r²SCAN+rVV10 with HSE06's edges run on In5Zr3Te2 [I4/mmm], partner: SrTiO3(001) finished: n-type Schottky barrier height on SrTiO3(001) (r2SCAN+rVV10 with HSE06 band edges) = 1.72 eV, p-type Schottky barrier height on SrTiO3(001) (r2SCAN+rVV10 with HSE06 band edges) = 1.63 eV